Calculated properties

Task: estimate the DFT (PBE) result for LaAl (space group Pm-3m).
Answer: ΔEf -0.35 eV per atom

Q: What does DFT (PBE) give for titania (space group Im-3m, no. 229)?
A: The crystallographic density Dx is 1.52 g cm⁻³ and the E_coh per atom is 6.86 eV per atom.
Experiment gives TiO2 (phase not stated) a density of 4.24 g/cm³ (given as specific gravity) and a cohesive energy of 6.62 eV per atom.

Q: What does r²SCAN+rVV10 give for CeCl2F6 (space group Immm, no. 71)?
A: The Vzz(Cl) is 80.45 10²¹ V/m², the EFG asymmetry parameter η at Cl is 0.04, the NQR frequency ν(³⁵Cl) is 79.49 MHz and the ³⁵Cl NQCC is 158.93 MHz.

Task: estimate the DFT (r2SCAN) result for La3CuTiS7 (space group P63).
Answer: magnetic moment 0.00 μB/atom

Q: What does hybrid DFT (HSE06) give for SrPb3Ti4O12 (space group I4mm, no. 107)?
A: The calculated band-gap energy is 3.19 eV.

Task: estimate the r²SCAN+rVV10 result for lutetium oxyfluoride (space group P42/mmc, no. 131).
Answer: crystallographic density Dx 9.51 g cm⁻³, signed distance to the hull of all other phases (positive above) 74 meV per atom and E_coh per atom 6.90 eV per atom

Q: What does r²SCAN+rVV10 give for Rb2NiPtCl6 (space group Fm-3m, no. 225)?
A: The maximum atomic magnetic moment μ_max is 1.30 Bohr magnetons and the saturation magnetic polarisation Js is 0.00 T.

Q: What does hybrid DFT (HSE06) give for Cs3P11 (space group R32, no. 155)?
A: The calculated direct band gap is 2.81 eV.

Task: estimate the MS2 result for Na (space group P63/mmc) (remark: doubtful: it includes the strain energy of another functional's geometry).
Answer: E − E_bcc -0.59 meV per atom

Task: estimate the DFT (PBEsol) result for CaIrSi3 (space group I4mm, no. 107) (on the lattice of LaIrSi3).
Answer: density of electronic states g(E) within roughly 0.2 eV on either side of the Fermi level 0.368 states/eV per atom, Drude plasma energy ħω_p averaged over directions 4.358 eV, Drude plasma frequency for light polarized in the basal plane 4.092 eV, c-axis unscreened plasma energy 4.846 eV, ρ0λ averaged over transport directions 16.14 10⁻¹⁶ Ω m² and bulk resistivity × MFP, basal plane 18.51 10⁻¹⁶ Ω m²

Task: estimate the DFT (r2SCAN) result for Re3Ga (space group Pm-3n, no. 223).
Answer: ΔEf 0.23 eV per atom

Q: What does r²SCAN+U give for NaPdCrF6 (space group P42nm, no. 102)?
A: The calculated direct band gap is 1.84 eV.

Q: What does DFT (r2SCAN) give for Hf2Zr2Zn3 (space group I4/mmm, no. 139)?
A: The crystallographic density Dx is 9.26 g cm⁻³, the signed distance to the hull of all other phases (positive above) is 2 meV per atom, the E_coh per atom is 4.34 eV per atom and the D(EF) is 0.44 per eV per atom.

Q: What does r²SCAN+U give for Co7O8 (space group I-4m2)?
A: The maximum atomic magnetic moment μ_max is 2.70 Bohr magnetons, the saturation magnetic polarisation Js is 0.00 T and the energy of the lowest non-ferromagnetic order relative to the ferromagnetic state is -114.8 meV per magnetic atom.

Q: What does DFT (r2SCAN) give for KAu2Sn2 (space group P4/nmm, no. 129)?
A: The volume per atom is 26.0 Å3/atom.

Task: estimate the DFT (PBE) result for Sm3O4Br (space group Cmcm, no. 63) (remark: 4f moments left out).
Answer: magnetic moment 0.00 μB/atom